| Compound | Symmetry | Theory | Result |
|---|---|---|---|
| Au₂RuMg₈ | Immm | r2SCAN | resistivity × MFP, worst axis 37.9 ×10⁻¹⁶ Ω m² |
| PdIrLaSb₂ | P4/nmm | r2SCAN | resistivity × MFP, worst axis 37.7 ×10⁻¹⁶ Ω m² |
| Sr₅Ge₇ | P6̄2m | r2SCAN | resistivity × MFP, worst axis 134 ×10⁻¹⁶ Ω m² |
| LaMgSnBi | Pmmm | r2SCAN+rVV10 | resistivity × MFP, worst axis 14.4 ×10⁻¹⁶ Ω m² |
| SnNiMg₆ | P4₂cm | r2SCAN | resistivity × MFP, worst axis 37.5 ×10⁻¹⁶ Ω m² |
| GaCu₃Ca₃ | C2/m | r2SCAN | resistivity × MFP, worst axis 36.0 ×10⁻¹⁶ Ω m² |
| BiPbAg₂F₈ | P1̄ | r2SCAN | resistivity × MFP, worst axis 153 ×10⁻¹⁶ Ω m²; transport spin polarization -100 % |
| SnLa₃Te₂ | Immm | r2SCAN+rVV10 | resistivity × MFP, worst axis 33.3 ×10⁻¹⁶ Ω m² |
| RuBaGe₂ | P2₁/m | r2SCAN | resistivity × MFP, worst axis 33.3 ×10⁻¹⁶ Ω m² |
| Al₇PdSr₂ | P4̄m2 | r2SCAN | resistivity × MFP, worst axis 36.5 ×10⁻¹⁶ Ω m² |
| InPt₈Y₃ | R3m | r2SCAN | resistivity × MFP, worst axis 20.1 ×10⁻¹⁶ Ω m² |
| Sc2Mo4In3C3 | C2/c | r2SCAN | resistivity × MFP, worst axis 35.2 ×10⁻¹⁶ Ω m² |